Simulation summary

Formula; Space group; System; Method; Result
Ga3AlO6; Pna21; (010) surface, atoms: as cut; r²SCAN+rVV10; "surface semilocal ionization energy 7.82 eV; surface semi-local DFT electron affinity (EA) 4.15 eV"
(101) Li₆TeS₂ surface; Immm, No. 71; -; DFT (r2SCAN); surface semilocal ionization energy 4.30 eV
(101) CdMnHf₂O₇ surface; Cmcm, No. 63; -; DFT (r2SCAN); "surface semilocal ionization energy 7.00 eV; surface semi-local DFT electron affinity (EA) 4.84 eV"
KHf2(PO4)3; R-3c; (01-12) surface, against: SiC; DFT (r2SCAN); "surface semilocal ionization energy 7.74 eV; surface semi-local DFT electron affinity (EA) 1.95 eV"